Calculated properties

CuGaO2 (copper(I) gallium oxide) (I-42d)
functional: r²SCAN
theoretical band gap: 0.0 eV
expt.: CuGaO2 (delafossite): optical gap = 3.6 eV (direct absorption edge)

Rb3ClF2 (Immm)
functional: r2SCAN+rVV10
theoretical band gap: 5.5 eV

B7NAs6 (I-4m2)
functional: AK13
theoretical band gap: 1.0 eV

C6H16Cl4N2O4Pd (P-1)
functional: HSE06
theoretical band gap: 3.6 eV

NiCuF4 (Cmmm)
functional: r2SCAN+U
theoretical band gap: 2.1 eV

Rh3Ti2Zr3 (Immm)
functional: r²SCAN
theoretical band gap: 0.0 eV

Al4In2CdLa (P4/mmm), +3% uniaxial strain along [110], other dimensions held
functional: HSE12s
theoretical band gap: 0.0 eV

Ni2AsTe2 (P63/mmc)
functional: HSE06
theoretical band gap: 0.0 eV

In6N3PAs2 (P31m), at 4 GPa
functional: r2SCAN+D3(BJ)-ATM
theoretical band gap: 0.0 eV

BeCu2SiTe4 (Pmn21)
functional: HSE06+D3
theoretical band gap: 0.9 eV

NdFeSi3 (I4mm)
functional: PBEsol+DMFT
remark: 4f levels left out
theoretical band gap: 0.0 eV

Mg8In3Bi2 (Cmmm)
functional: r²SCAN
theoretical band gap: 0.0 eV